Computed values

r²SCAN+rVV10 gives Mo2BrF5 (space group Cm) a maximum local moment m_max of 1.22 μB, a saturation magnetization of 0.00 T and an energy advantage of parallel spin alignment over the best alternative arrangement of -224 meV per magnetic atom. r2SCAN predicts that Eu2RhSi3 (europium rhodium silicide) (space group Pmm2, No. 25) has a maximum local moment m_max of 6.75 μB, a saturation magnetization of 0.01 T, a Fermi-level spin polarization magnitude of 2 % and an energy advantage of parallel spin alignment over the best alternative arrangement of -3 meV per magnetic atom. r²SCAN+U gives CuVF8 (copper vanadium fluoride) (space group P2_12_12, No. 18) a maximum local moment m_max of 1.15 μB, a saturation magnetization of 0.00 T and an energy advantage of parallel spin alignment over the best alternative arrangement of -118 meV per magnetic atom. r2SCAN gives NaFeO3 (space group R-3) a maximum local moment m_max of 2.31 μB, a saturation magnetization of 0.00 T and an energy advantage of parallel spin alignment over the best alternative arrangement of -100.8 meV per magnetic atom. r2SCAN gives CaGdFeH6 (calcium gadolinium iron hydride) (space group F-43m, No. 216) (remark: the magnetic order is undecided) a maximum local moment m_max of 6.99 μB, a saturation magnetization of 1.10 T, a Fermi-level spin polarization magnitude of 100 % and an energy advantage of parallel spin alignment over the best alternative arrangement of 3 meV per magnetic atom. r²SCAN+rVV10 predicts that Co2ZnB2 (space group Cmmm) has a maximum local moment m_max of 0.83 μB, a saturation magnetization of 0.00 T, a Fermi-level spin polarization magnitude of 0.0 % and an energy advantage of parallel spin alignment over the best alternative arrangement of -21.6 meV per magnetic atom. r2SCAN predicts that Sc6BeSbP (space group P-6) has a maximum local moment m_max of 0.59 μB, a saturation magnetization of 0.38 T, a Fermi-level spin polarization magnitude of 47 % and an energy advantage of parallel spin alignment over the best alternative arrangement of 24 meV per magnetic atom. r2SCAN gives cubic perovskite BaOsO3 a maximum local moment m_max of 0.85 μB, a saturation magnetization of 0.00 T, a Fermi-level spin polarization magnitude of 0.0 % and an energy advantage of parallel spin alignment over the best alternative arrangement of -7 meV per magnetic atom. r²SCAN+U predicts that ZnCo3O4 (space group P63mc) has a maximum local moment m_max of 2.48 μB, a saturation magnetization of 0.00 T and an energy advantage of parallel spin alignment over the best alternative arrangement of -38 meV per magnetic atom. r²SCAN+rVV10 gives CsCrCu3As2 (space group Pnma) a maximum local moment m_max of 3.19 μB, a saturation magnetization of 0.00 T, a Fermi-level spin polarization magnitude of 0.0 % and an energy advantage of parallel spin alignment over the best alternative arrangement of -106 meV per magnetic atom. r²SCAN+U+rVV10 gives cesium hexachlorotungstate(V) (CsWCl6) (space group C2/c, No. 15) (remark: the magnetic order is undecided) a maximum local moment m_max of 0.64 μB, a saturation magnetization of 0.00 T and an energy advantage of parallel spin alignment over the best alternative arrangement of 0.0 meV per magnetic atom. r2SCAN predicts that CaFe2S4 (calcium iron sulfide) (space group P4/nbm, No. 125) has a maximum local moment m_max of 3.35 μB and a saturation magnetization of 0.00 T. r²SCAN+rVV10 predicts that HgTa2Se4 (mercury tantalum selenide) (space group Imm2, No. 44) has a maximum local moment m_max of 0.39 μB, a saturation magnetization of 0.00 T and an energy advantage of parallel spin alignment over the best alternative arrangement of -31 meV per magnetic atom. r²SCAN+U gives AlCrO3 (space group R-3) a maximum local moment m_max of 2.41 μB, a saturation magnetization of 0.00 T and an energy advantage of parallel spin alignment over the best alternative arrangement of -75.8 meV per magnetic atom. r²SCAN+U+rVV10 gives FeAl2I8 (iron aluminum iodide) (space group C2/m, No. 12) a maximum local moment m_max of 3.66 μB, a saturation magnetization of 0.00 T and an energy advantage of parallel spin alignment over the best alternative arrangement of -1 meV per magnetic atom. PBE gives PrHg intermetallic (space group Pm-3m, No. 221) (remark: 4f moments left out) a maximum local moment m_max of 0.21 μB, a saturation magnetization of 0.09 T, a Fermi-level spin polarization magnitude of 40 % and an energy advantage of parallel spin alignment over the best alternative arrangement of 12 meV per magnetic atom.